Simulation summary

Calculations on PbSnZn2Te4 [I-4, tetragonal] with PBEsol (remark: doubtful) yield a static dielectric constant of 17.2. Calculations on CaAuSi [P-6m2] with r²SCAN yield an interband contribution to ε2 at 0.5 eV of 0.57, an interband contribution to ε2 at 0.75 eV of 0.73, an interband contribution to ε2 at 1 eV of 10, an interband contribution to ε2 at 1.25 eV of 25, an interband contribution to ε2 at 1.5 eV of 23 and an interband contribution to ε2 at 2 eV of 7.7. Calculations on BaPb2Te3 [P-3m1, trigonal] (-0.5% equibiaxial strain in (0001)) with rMS-RPBEl yield a volume of 38.0 Å³/atom. Calculations on Nb2FeRuSb2 [Pm] with r²SCAN yield an average net Bader charge per Nb atom of 1.17 e, an average net Bader charge per Fe atom of -0.67 e, an average net Bader charge per Ru atom of -1.11 e and an average net Bader charge per Sb atom of -0.28 e. Calculations on the (100) face of CoCu4Al5 [C2/m, monoclinic] (15.0 Å thick film) with HISS yield a calculated band gap of 0.00 eV. Calculations on neutral Sr_Mg (8-fold site) in Sr4Mg3Al [P4/mmm, tetragonal] (pure-element reservoirs, 32-atom supercell) with MS-B86bl (remark: doubtful: it includes the strain energy of another functional's geometry) yield a formation enthalpy of 0.66 eV. With N12, we obtain for Zn2PN3 [Cmc2_1, orthorhombic] a directionally averaged hole effective mass (harmonic mean) of 0.901 m_0. Calculations on KZnScS3 [Cmcm, orthorhombic] with r²SCAN yield a ΔE(VB1–VB2) of 0.01 eV. With HSE06, we obtain for VNiSi [P6_3/mmc, hexagonal] (remark: doubtful: it includes the strain energy of another functional's geometry) a ΔHf of -0.53 eV per atom. With r2SCAN+rVV10, we obtain for Re(0001) on MgWO4(010) (wolframite structure) an interfacial distance of 2.17 Å. With r2SCAN shifted to the HSE06 gap, we obtain for Cu2ZrSeS2 [C2/m, monoclinic] a long-wavelength index of refraction of 3.00, a high-frequency dielectric constant ε∞ of 9.01, a refractive index at 589 nm of 3.46, an optical anisotropy Δn in the long-wavelength limit of 0.180, a 589 nm birefringence of 0.569 and a direct absorption onset at α = 1 μm⁻¹ of 1.54 eV. Calculations on FeSbO2F2 [C2/c, monoclinic] (T = 600 K) with r2SCAN+U yield a lattice thermal conductivity κL in the a direction of 4.0 W m-1 K-1, a b-direction phonon thermal conductivity kph of 2.4 W m-1 K-1 and a lattice thermal conductivity along the c axis of 3.4 W m-1 K-1. With r²SCAN, we obtain for NiPd2Pt [P4mm, tetragonal] a Fermi-level DOS projected onto Ni 3d orbitals (per eV per Ni atom) of 0.78, a Fermi-level DOS projected onto Pd 4d orbitals (per eV per Pd atom) of 0.55 and a Fermi-level DOS projected onto Pt 5d orbitals (per eV per Pt atom) of 0.60. Calculations on neutral V_O (next to 2 Al) in Sr3TiAl2O9 [P-3m1, trigonal] (45-atom supercell) with HSE06 yield a density of states within about 0.4 eV of the Fermi energy of 0.301 states/eV per atom. Calculations on Fr3RbSe2 [P-4m2] with r2SCAN+rVV10 yield a ΔE(VB1–VB2) of 0.03 eV. With r2SCAN+rVV10, we obtain for Sr5Sn2Te2 [Cmce, orthorhombic] an E above hull of 0.0 meV/atom, an E_coh of 3.77 eV per atom, a mass density of 4.86 g/cm3 and a spin-orbit-corrected formation energy per atom of -1.364 eV per atom. Calculations on CsCuNiCl6 [C2] with r2SCAN+U+rVV10 yield a net magnetic moment μ of 0.22 μB/atom. Calculations on YZr4N4 [I4/m, tetragonal] with r²SCAN yield a shear modulus G of 127 GPa and an elastic modulus (E) of 313 GPa. Calculations on the (V_O–V_O) defect complex in C-type scandium sesquioxide with HSE06 (remark: shallow levels aren't counted) yield a maximum stable charge of 4 e and a most negative stable charge state of -1 e. Calculations on SrWN3 [P1, triclinic] (T = 600 K) with r²SCAN yield a median group velocity vg of the heat carriers in the most thermally resistive direction of 1.9 km s⁻¹ and a median τph (heat carriers, lowest-κ direction) of 6.2 ps. Calculations on CsIn5S8 [C2/m, monoclinic] with r²SCAN yield a mass density of 4.68 g/cm3. Calculations on BaCu2SiS4 [I222, orthorhombic] with r2SCAN + spin-orbit coupling yield an intrinsic electrical conductivity divided by the relaxation time at 900 K of 0.00080 ×10¹⁸ per Ω m s. With r²SCAN, we obtain for CaGa4 [C2/m] a shortest Ga–Ga distance of 2.46 Å and a dNN(Ca–Ga) of 3.22 Å. Calculations on cubic LaAlO3(110) on top of orthorhombic TlI(010) with r2SCAN+rVV10 with HSE06 band edges yield a valence band offset of LaAlO3 with respect to TlI of -2.13 eV and a conduction band offset of LaAlO3 with respect to TlI of 0.492 eV.